hexagonal Al₄SiC₄, -0.75% biaxial strain in the (0001) plane; PET-OMAD-S (machine-learned potential); energy relative to the unstrained cell 1.808 meV/atom; mean in-plane stress, positive in tension -3.496 GPa
monoclinic Y₂FeC₂ (C2/m), -1.5% biaxial strain in the (001) plane; PET-OMat-S (machine-learned potential); energy relative to the unstrained cell 5.157 meV/atom; mean in-plane stress, positive in tension -3.677 GPa
monoclinic In₃Al₃Se₂Te₄ (Cm), +0.5% biaxial strain in the (001) plane; rev-vdW-DF2; energy relative to the unstrained cell 0.245 meV/atom; mean in-plane stress, positive in tension 0.254 GPa
monoclinic SrCaO₄ (C2), -3% biaxial strain in the (001) plane; r2SCAN; energy relative to the unstrained cell 13.04 meV/atom; mean in-plane stress, positive in tension -4.936 GPa
Li3NbO4 (I4/mmm), +0.75% biaxial strain in the (110) plane; LDA; energy relative to the unstrained cell 0.482 meV/atom; mean in-plane stress, positive in tension 1.927 GPa
tetragonal Ta₂Co (I4/mcm), +1.6% uniaxial strain along [001]; EAM (force field); energy relative to the unstrained cell 1.426 meV/atom; uniaxial stress, positive in tension 1.815 GPa
trigonal selenium, +1.5% uniaxial strain along [11-20]; MACE-MPA-0+D3(BJ) (machine-learned potential); energy relative to the unstrained cell 0.255 meV/atom; uniaxial stress, positive in tension 0.185 GPa
monoclinic SnGe₃SeTe₃ (Pm), -1% biaxial strain in the (001) plane; LDA; energy relative to the unstrained cell 1.215 meV/atom; mean in-plane stress, positive in tension -0.643 GPa
ScAlCl₆, 2D form, +1.5% biaxial strain in its plane; LDA; energy relative to the unstrained cell 2.368 meV/atom; mean in-plane stress, positive in tension 0.625 N/m
hexagonal MgCN₂ (magnesium cyanamide) (P6₃/mmc), -3.6% uniaxial strain along [1-100], other dimensions held; PBEsol; energy relative to the unstrained cell 7.284 meV/atom; uniaxial stress, positive in tension -5.837 GPa
trigonal Ge₅Si (P3m1), -0.8% uniaxial strain along [0001]; PET-OMat-S (machine-learned potential); energy relative to the unstrained cell 0.620 meV/atom; uniaxial stress, positive in tension -1.056 GPa
Rb2AsOF5 (I4mm), -1% biaxial strain in the (110) plane; vdW-DF2; energy relative to the unstrained cell 0.552 meV/atom; mean in-plane stress, positive in tension -0.274 GPa
Zr5Te4 (I4/m), +1.6% biaxial strain in the (001) plane; PBEsol; energy relative to the unstrained cell 4.967 meV/atom; mean in-plane stress, positive in tension 1.897 GPa
Ge3Si3N8 (R3), +0.75% biaxial strain in the (0001) plane; PBEsol; energy relative to the unstrained cell 1.816 meV/atom; mean in-plane stress, positive in tension 3.769 GPa
triclinic Li₂CaMgBr₄Cl₂ (P1), +2% uniaxial strain along [010]; PET-MAD-S 1.6+D3(BJ) (machine-learned potential); energy relative to the unstrained cell 1.148 meV/atom; uniaxial stress, positive in tension 0.745 GPa
double perovskite LiLa₂NbO₆, +1.5% shear strain between [001] and [010]; r2SCAN; energy relative to the unstrained cell 0.609 meV/atom; shear stress 1.008 GPa